{"formula": "Mg3MnO4 (magnesium manganese oxide)", "sg": "Cmmm", "case": "temperature: 300", "xc": "r²SCAN+U", "Γ_4ph/Γ_total of heat-carrying phonons at 300 K (r2SCAN+U, BTE) [%]": 8.0, "MFP above which phonons contribute half of κL at 300 K from the Boltzmann transport equation with r²SCAN+U [nm]": 61.9}
{"formula": "Cu5(AsO4)3", "sg": "C2/c", "case": "temperature: 300", "xc": "r²SCAN+U", "Γ_4ph/Γ_total of heat-carrying phonons at 300 K (r2SCAN+U, BTE) [%]": 18.4, "MFP above which phonons contribute half of κL at 300 K from the Boltzmann transport equation with r²SCAN+U [nm]": 13.5}